Calculated properties

Formula, Space group, Case, Functional, Remark, Result
ScCoAs, No. 62, -, r²SCAN, -, N(E_F) 0.19 per eV per atom
BaLaIr4Ge4, P4/mmm, -, r²SCAN, -, N(E_F) 0.50 per eV per atom
LiInPaCl6, No. 163, -, r2SCAN+rVV10, -, ΔE_f -1.95 eV atom⁻¹
Sr2CdO3, No. 139, at 4 GPa, PBEsol, doubtful, lowest zone-center optical phonon frequency (negative if imaginary) 77.55 cm^-1
HfZrO4, No. 4, electron transport, r2SCAN + spin-orbit coupling, -, thermoelectric power (TEP) at 600 K with doping of 1e+18 per cubic centimetre -807 μV K⁻¹; thermoelectric power (TEP) at 600 K with doping of 1e+19 per cubic centimetre -609 μV K⁻¹; thermoelectric power (TEP) at 600 K with doping of 1e+20 per cubic centimetre -411 μV K⁻¹; thermoelectric power (TEP) at 600 K with doping of 1e+21 per cubic centimetre -219 μV K⁻¹
Te, P3121, -, r²SCAN, -, lowest zone-center optical phonon frequency (negative if imaginary) 81.51 cm^-1
Ta8Co2AlGa, No. 89, -2% biaxial strain in the (001) plane, r²SCAN, -, electronic density of states near the Fermi level (within about 0.4 eV) 0.716 states/eV per atom; strain energy E_s 18.44 meV atom⁻¹; mean in-plane normal stress in the tension-positive convention -9.233 GPa
NaZn2(SeO3)2(OH), No. 62, -, r²SCAN, -, mean Bader atomic volume of sodium 8.9 Å^3; mean Bader atomic volume of zinc 8.9 Å^3; mean Bader atomic volume of hydrogen 3.1 Å^3; mean Bader atomic volume of selenium 16.2 Å^3; mean Bader atomic volume of oxygen 15.0 Å^3